Crystal  Space group  Functional  Result
C<sub>20</sub>H<sub>20</sub>N<sub>2</sub>O<sub>6</sub>  P-1, #2  r2SCAN+rVV10  E above hull 215 meV per atom; cohesive energy per atom 5.00 eV atom⁻¹; crystal density 1.55 g cm⁻³
(112)-oriented Hf<sub>2</sub>Si surface  Fddd, #70  r2SCAN  E<sub>surf</sub> 2.43 J m⁻²